Simulation summary

According to PBEsol, Hf₃ZrO (P3m1) has a total magnetic moment of 0.00 μB per formula unit.
According to r2SCAN+rVV10, TlNbO₂Cl₂ (Amm2) has a total magnetic moment of 0.00 μB per formula unit.
At the PBE level, Zr₂Mn₂TlAl (Cmcm) shows a total magnetic moment of 0.00 μB per formula unit.
At the optB86b-vdW level, Pd5Mn (Cmmm) shows a total magnetic moment of 4.95 μB per formula unit.
At the r²SCAN level, CrFe₅Co₆ (Immm) shows a total magnetic moment of 27.7 μB per formula unit.
According to LDA, CrPt₂Ni₂ (C2/m) (remark: not the ground state) has a total magnetic moment of 0.50 μB per formula unit.
According to MS-PBEl, Fe₃PdN (Pm3̄m) has a total magnetic moment of 8.50 μB per formula unit.
According to r²SCAN, GdFeNi₅Si₄ (Amm2) has a total magnetic moment of 0.00 μB per formula unit.
According to r2SCAN+rVV10, MgBe4S5 (I-4) has a total magnetic moment of 0.00 μB per formula unit.
At the optB86b-vdW+SOC level, Mn₂GeSe₄ (Cmmm) (remark: not the ground state) shows a total magnetic moment of 0.00 μB per formula unit.
At the revPBE level, EuOs₄Sb₁₂ (Im3̄) shows a total magnetic moment of 6.13 μB per formula unit.
At the r²SCAN level, IrCd4 (Im-3m) shows a total magnetic moment of 0.00 μB per formula unit.
At the r2SCAN+U level, Co₂As₂O₇ (P1) shows a total magnetic moment of 0.00 μB per formula unit.
According to PBEsol, Sr₂FeMoO₆ (I4/m) has a total magnetic moment of 4.0 μB per formula unit.
According to r²SCAN, Ba24Sc23O56(AsO4) (Pm) has a total magnetic moment of 0.00 μB per formula unit.
At the RPBE level, MnSb (P63/mmc) shows a total magnetic moment of 3.18 μB per formula unit.
According to r²SCAN, Li₃NpSe₄ (Fmmm) (remark: another spin order may be lower) has a total magnetic moment of 2.0 μB per formula unit.
At the r2SCAN+U+rVV10 level, Ba₁₆HgMn₇I₄₈ (P1̄) (remark: the magnetic order is undecided) shows a total magnetic moment of 5.00 μB per formula unit.
According to HSE06, CdMnTe₂ (Cm) has a total magnetic moment of 0.00 μB per formula unit.
At the HSE06 level, Ti₂FeNi₉ (P4/mmm) shows a total magnetic moment of 5.9 μB per formula unit.
At the r²SCAN level, Cs₄₀Na₁₀CrAg₉Bi₂₀ (P1̄) (remark: the magnetic order is undecided) shows a total magnetic moment of 5.00 μB per formula unit.
At the r2SCAN+rVV10 level, MgPo (R3̄m) shows a total magnetic moment of 0.00 μB per formula unit.
According to r2SCAN+U, Mn₂(CO₃)₃ (P1̄) has a total magnetic moment of 0.00 μB per formula unit.
According to r²SCAN, LaMn4Al8 (I4/mmm) has a total magnetic moment of 0.00 μB per formula unit.